DFT-r2SCAN gives Sr$_{3}$AlSbO$_{7}$ in I4mm a nearest-neighbour bond length d(Al–O) of 1.86 Å, a nearest-neighbour bond length d(Sb–O) of 1.91 Å and a nearest-neighbour bond length d(Sr–O) of 2.35 Å. DFT-r2SCAN predicts that Gd$_{3}$BiO$_{4}$Cl$_{4}$ in Amm2 has a nearest-neighbour bond length d(Bi–O) of 2.24 Å, a nearest-neighbour bond length d(Gd–O) of 2.27 Å and a nearest-neighbour bond length d(Gd–Cl) of 3.01 Å. r²SCAN+rVV10 predicts that Cs$_{4}$Ag$_{6}$S$_{5}$ in P31m has a nearest-neighbour bond length d(Ag–S) of 2.36 Å and a nearest-neighbour bond length d(Cs–S) of 3.44 Å. DFT-r2SCAN predicts that Sr$_{2}$NpO$_{4}$ in Pbam has a nearest-neighbour bond length d(Np–O) of 2.19 Å and a nearest-neighbour bond length d(Sr–O) of 2.49 Å. DFT-r2SCAN gives Li2La2Sb2O in I4/mmm a nearest-neighbour bond length d(Li–O) of 2.30 Å, a nearest-neighbour bond length d(La–O) of 2.33 Å and a nearest-neighbour bond length d(Li–Sb) of 3.15 Å. DFT-r2SCAN gives PdCu$_{12}$Au$_{3}$ in P4/mmm a d$_{NN}$(Cu–Cu) of 2.59 Å, a nearest-neighbour bond length d(Pd–Cu) of 2.59 Å and a nearest-neighbour bond length d(Cu–Au) of 2.64 Å. DFT-r2SCAN predicts that Ti$_{3}$Au$_{4}$Al in I4/mmm has a nearest-neighbour bond length d(Au–Al) of 2.73 Å and a nearest-neighbour bond length d(Ti–Au) of 2.73 Å. r²SCAN+rVV10 predicts that FrKH$_{2}$ in R-3m has a nearest-neighbour bond length d(K–H) of 2.88 Å and a nearest-neighbour bond length d(Fr–H) of 3.16 Å.